1. tetragonal Ti₂RuGe₂ (P4/mbm): DFT (r2SCAN) resistivity–mean free path product along the worst axis 32.7 ×10⁻¹⁶ Ω m²
2. NZP-type RbZr₂(PO₄)₃, point defect Zrᵢ: DD-RSH-CAM (remark: further charges may be stable) charge-state transition level (+1/0) referenced to the VBM 7.94 eV, charge-state transition level (+1/0) under the CBM 1.01 eV
3. tetragonal FeGe (I4/mmm): DFT (r2SCAN) distance between the nearest iron and germanium atoms 2.49 Å
4. monoclinic GdAu₂(SO₄)₄ (C2/m): DFT (r2SCAN) S 3p orbital occupancy per atom 1.2, occupied S 3p band center relative to the valence band maximum -7.83 eV, O 2p orbital occupancy per atom 4.8, occupied O 2p band center relative to the valence band maximum -4.66 eV
5. hexagonal ordered MoSe₁.₅S₀.₅ (P6̄m2), temp. 600 K: r2SCAN+rVV10 percentage ratio of third-order to harmonic forces under classical thermal sampling 17, four-phonon scattering as a percentage of all scattering of heat-carrying phonons 4, coherence contribution to lattice thermal conductivity in percent 0.00
6. interface of β-Al₀.₂₅In₀.₂₅Ga₁.₅O₃ with β-Al₁.₅In₀.₂₅Ga₀.₂₅O₃, (2̄01) orientation, at the in-plane lattice constant of β-Ga₂O₃: a dielectric-dependent hybrid + spin-orbit coupling Ec(β-Al₁.₅In₀.₂₅Ga₀.₂₅O₃) - Ec(β-Al₀.₂₅In₀.₂₅Ga₁.₅O₃) 0.889 eV, computed band gap of β-Al₀.₂₅In₀.₂₅Ga₁.₅O₃ 5.05 eV, computed band gap of β-Al₁.₅In₀.₂₅Ga₀.₂₅O₃ 6.25 eV
7. orthorhombic Ag₅CrBr₈ (Cmmm): r2SCAN+U+rVV10 average QTAIM charge of Ag 0.53 e, average QTAIM charge of Cr 1.49 e, average QTAIM charge of Br -0.52 e
8. hexagonal CsCeSeS (P6̄m2): r2SCAN+rVV10 electron effective mass 1.30 m₀
9. Na8Ti5O14 (P-1): DFT (r2SCAN) hull distance 0.0 meV per atom, atomization energy per atom 5.41 eV/atom, mass per unit volume 3.42 g/cc
10. orthorhombic La₃AlO₆ (Cmc2₁): DFT (r2SCAN) cV(298 K) 0.371 J g⁻¹ K⁻¹
11. monoclinic NbS₄ (C2/c), point defect As_S, 8f site at (0.25, 0.44, 0.56): r2SCAN+rVV10 with HSE06 band edges photoluminescence linewidth at room temperature for recombination of a conduction-band electron with the defect in charge state 0 0.19 eV
12. orthorhombic CaLaNi₂Pt₆B₂ (Cmmm): DFT (r2SCAN) N(EF) 0.46 per eV per atom